DFT results

crystal & symmetry & functional & energy of mixing from BiSbSeTe2 and BiSbSTe2 in the Cm structure [meV/atom] \\
\hline
ordered BiSbSe$_{0.5}$S$_{0.5}$Te$_2$ & Cm & PBEsol & 0.412 \\